DFT results

Compound & Symmetry & System & Theory & Result & measured \\
\hline
BaGeSe2 & Pmc21 & at 600 K & r2SCAN+rVV10 & κ$_{L}$,a 1.2 W m-1 K-1; κ$_{lat}$ (b axis) 0.91 W m-1 K-1; phonon thermal conductivity parallel to c 0.85 W m-1 K-1 & - \\
BaMg$_{2}$P$_{2}$ & P$\bar{3}$m1 & calculated at 300 K & r2SCAN+rVV10 & κ$_{L}$,a 7.5 W m-1 K-1; κ$_{lat}$ (b axis) 7.5 W m-1 K-1; phonon thermal conductivity parallel to c 5.6 W m-1 K-1 & - \\
NaBa2IO6 & Fm-3m & at 300 K & r2SCAN & κ$_{lat}$ 4.1 W m-1 K-1; k$_{L}$ (no isotope scattering) 4.1 W m-1 K-1; phonon thermal conductivity for a grain size of 100 nm 3.1 W m-1 K-1; lattice heat diffusivity 1.8 mm²/s; heat capacity at constant volume (C$_{v}$) 2.27 MJ/(m³ K); heat-capacity-weighted phonon–phonon linewidth in per cent of frequency 2.4 & - \\
rhombohedral germanium monotelluride & - & calculated at 300 K & r2SCAN+rVV10 & κ$_{L}$,a 4.6 W m-1 K-1; κ$_{lat}$ (b axis) 4.6 W m-1 K-1; phonon thermal conductivity parallel to c 2.8 W m-1 K-1 & thermal conductivity 7 W/(m K) (300 K), thermal conductivity 5.9 W/(m K) \\
ZnS & P3m1 & at 600 K & r2SCAN & κ$_{lat}$ 11 W m-1 K-1; k$_{L}$ (no isotope scattering) 12 W m-1 K-1; phonon thermal conductivity for a grain size of 100 nm 5.7 W m-1 K-1; lattice heat diffusivity 5.4 mm²/s; heat capacity at constant volume (C$_{v}$) 2.06 MJ/(m³ K); heat-capacity-weighted phonon–phonon linewidth in per cent of frequency 4.1 & - \\
olivine MnFeSiO$_{4}$ & - & calculated at 600 K & r2SCAN+U & κ$_{lat}$ 2.2 W m-1 K-1; k$_{L}$ (no isotope scattering) 2.2 W m-1 K-1; phonon thermal conductivity for a grain size of 100 nm 2.0 W m-1 K-1; lattice heat diffusivity 0.67 mm²/s; heat capacity at constant volume (C$_{v}$) 3.32 MJ/(m³ K); heat-capacity-weighted phonon–phonon linewidth in per cent of frequency 6.7 & - \\
AgGaCr$_{4}$S$_{8}$ & F$\bar{4}$3m & calculated at 600 K & r2SCAN & κ$_{lat}$ 4.2 W m-1 K-1; k$_{L}$ (no isotope scattering) 4.2 W m-1 K-1; phonon thermal conductivity for a grain size of 100 nm 2.3 W m-1 K-1; lattice heat diffusivity 1.9 mm²/s; heat capacity at constant volume (C$_{v}$) 2.18 MJ/(m³ K); heat-capacity-weighted phonon–phonon linewidth in per cent of frequency 1.8 & - \\
braunite Mn$_{7}$SiO$_{12}$ & - & calculated at 300 K & r2SCAN+U & κ$_{lat}$ 3.2 W m-1 K-1; k$_{L}$ (no isotope scattering) 3.2 W m-1 K-1; phonon thermal conductivity for a grain size of 100 nm 2.4 W m-1 K-1; lattice heat diffusivity 1.1 mm²/s; heat capacity at constant volume (C$_{v}$) 2.94 MJ/(m³ K); heat-capacity-weighted phonon–phonon linewidth in per cent of frequency 2.2 & - \\
MgSn$_{2}$O$_{5}$ & Cmcm & calculated at 300 K & r2SCAN & κ$_{lat}$ 11 W m-1 K-1; k$_{L}$ (no isotope scattering) 11 W m-1 K-1; phonon thermal conductivity for a grain size of 100 nm 5.6 W m-1 K-1; lattice heat diffusivity 4.7 mm²/s; heat capacity at constant volume (C$_{v}$) 2.39 MJ/(m³ K); heat-capacity-weighted phonon–phonon linewidth in per cent of frequency 2.3 & - \\
K$_{2}$Mg$_{2}$Si$_{2}$O$_{7}$ & P$\bar{3}$1m & calculated at 600 K & r2SCAN & κ$_{lat}$ 3.7 W m-1 K-1; k$_{L}$ (no isotope scattering) 3.8 W m-1 K-1; phonon thermal conductivity for a grain size of 100 nm 3.3 W m-1 K-1; lattice heat diffusivity 1.1 mm²/s; heat capacity at constant volume (C$_{v}$) 3.28 MJ/(m³ K); heat-capacity-weighted phonon–phonon linewidth in per cent of frequency 3.4 & - \\
AsSBr & P2$_{1}$/c & calculated at 300 K & r2SCAN+rVV10 & κ$_{L}$,a 0.58 W m-1 K-1; κ$_{lat}$ (b axis) 1.5 W m-1 K-1; phonon thermal conductivity parallel to c 1.0 W m-1 K-1 & - \\
Sr3ScRhO6 & R-3c & at 300 K & r2SCAN & κ$_{lat}$ 6.9 W m-1 K-1; k$_{L}$ (no isotope scattering) 6.9 W m-1 K-1; phonon thermal conductivity for a grain size of 100 nm 5.1 W m-1 K-1; lattice heat diffusivity 2.8 mm²/s; heat capacity at constant volume (C$_{v}$) 2.49 MJ/(m³ K); heat-capacity-weighted phonon–phonon linewidth in per cent of frequency 1.4 & - \\
CoGaV$_{3}$Se$_{8}$ & R3m & calculated at 300 K & r2SCAN & κ$_{lat}$ 5.5 W m-1 K-1; k$_{L}$ (no isotope scattering) 5.6 W m-1 K-1; phonon thermal conductivity for a grain size of 100 nm 2.8 W m-1 K-1; lattice heat diffusivity 2.9 mm²/s; heat capacity at constant volume (C$_{v}$) 1.88 MJ/(m³ K); heat-capacity-weighted phonon–phonon linewidth in per cent of frequency 1.1 & - \\
InAlSe$_{3}$ & Cmc2$_{1}$ & calculated at 600 K & r2SCAN+rVV10 & κ$_{L}$,a 2.0 W m-1 K-1; κ$_{lat}$ (b axis) 0.47 W m-1 K-1; phonon thermal conductivity parallel to c 1.9 W m-1 K-1 & - \\
BaFe$_{2}$(PO$_{4}$)$_{2}$ & P1 & calculated at 300 K & r2SCAN+U & κ$_{L}$,a 3.5 W m-1 K-1; κ$_{lat}$ (b axis) 3.7 W m-1 K-1; phonon thermal conductivity parallel to c 1.8 W m-1 K-1 & - \\
AlScSr$_{2}$S$_{5}$ & Cmc2$_{1}$ & T = 300 K & r2SCAN & κ$_{L}$,a 4.4 W m-1 K-1; κ$_{lat}$ (b axis) 1.4 W m-1 K-1; phonon thermal conductivity parallel to c 1.6 W m-1 K-1 & - \\